DFT results

AlCoMnTa (F-43m, No. 216)
functional: r²SCAN
isochoric molar heat capacity at 50 K: 10.8 J/(mol K)
isochoric molar heat capacity at 100 K: 41.2 J/(mol K)
isochoric molar heat capacity at 200 K: 76.4 J/(mol K)
isochoric molar heat capacity at 298 K: 88.0 J/(mol K)
isochoric molar heat capacity at 600 K: 96.8 J/(mol K)
isochoric molar heat capacity at 1000 K: 98.8 J/(mol K)

Ba2ZrGeO6 (Fm-3m)
functional: PET-OMAD-S (machine-learned potential)
frequency of the lowest Γ-point optical mode (negative values denote imaginary frequencies): 122.4 cm⁻¹
average linear thermal expansion coefficient at 300 K: 8.945 10⁻⁶/K
Grüneisen coefficient at a temperature of 300 K: 1.689
Cp at 300 K: 207.0 J/(mol K)
third-law entropy at 298.15 K: 220.0 J/(mol K)

LaPd4Bi4 (I4/m)
functional: r2SCAN+rVV10
hull distance: 95 meV per atom
cohesive energy: 4.05 eV atom⁻¹
density of states at the Fermi level: 0.49 per eV per atom
bare Sommerfeld coefficient: 10.44 mJ/(mol K²)
ρ_calc: 10.38 g/cc
formation energy with SOC: -0.438 eV atom⁻¹

PtCaSr₃O₆ (R-3c, No. 167)
functional: r²SCAN
entropy of lattice vibrations at 50 K: 15 J/(mol K)
entropy of lattice vibrations at 100 K: 64 J/(mol K)
entropy of lattice vibrations at 200 K: 166 J/(mol K)
entropy of lattice vibrations at 298 K: 250 J/(mol K)
entropy of lattice vibrations at 600 K: 422 J/(mol K)
entropy of lattice vibrations at 1000 K: 558 J/(mol K)

AuYCa₂ (P4mm, No. 99)
functional: r²SCAN
hull distance: 86 meV per atom
cohesive energy: 3.36 eV atom⁻¹
density of states at the Fermi level: 0.69 per eV per atom
bare Sommerfeld coefficient: 6.52 mJ/(mol K²)
ρ_calc: 4.76 g/cc
formation energy with SOC: -0.443 eV atom⁻¹

SnScH (P-6m2, No. 187)
functional: r²SCAN
hull distance: 0.0 meV per atom
cohesive energy: 3.82 eV atom⁻¹
density of states at the Fermi level: 0.22 per eV per atom
bare Sommerfeld coefficient: 1.56 mJ/(mol K²)
ρ_calc: 5.60 g/cc
formation energy with SOC: -0.616 eV atom⁻¹

(001)-oriented Nb₂TaO₆ surface (P4₂/mnm, No. 136), d_slab = 8.7 Å
functional: PBEsol+DMFT
Sommerfeld coefficient γ: 12.654 mJ/(mol K²)

WMnO₄ (I-4m2, No. 119)
functional: r2SCAN+U
hull distance: 123 meV per atom
density of states at the Fermi level: 0.04 per eV per atom
bare Sommerfeld coefficient: 0.54 mJ/(mol K²)
ρ_calc: 6.27 g/cc
DOS at the Fermi level (SOC included): 0.04 per eV per atom
experiment: WMnO4 (huebnerite, P2/c): density = 7.12 g/cm³ (natural mineral)

InCuTm (P-62m, No. 189)
functional: r²SCAN
hull distance: 0.0 meV per atom
density of states at the Fermi level: 0.34 per eV per atom
bare Sommerfeld coefficient: 2.40 mJ/(mol K²)
ρ_calc: 9.57 g/cc

AlAg₂Sc₃ (Cmmm, No. 65)
functional: r²SCAN
hull distance: 0.0 meV per atom
cohesive energy: 3.91 eV atom⁻¹
density of states at the Fermi level: 0.72 per eV per atom
bare Sommerfeld coefficient: 10.14 mJ/(mol K²)
ρ_calc: 5.27 g/cc

In₆GdLa (P4/mmm, No. 123)
functional: r²SCAN
hull distance: 6 meV per atom
cohesive energy: 3.35 eV atom⁻¹
density of states at the Fermi level: 0.52 per eV per atom
bare Sommerfeld coefficient: 9.76 mJ/(mol K²)
ρ_calc: 7.87 g/cc

AgNi₄Zr (F-43m, No. 216)
functional: PBEsol+DMFT
Sommerfeld coefficient γ: 14.046 mJ/(mol K²)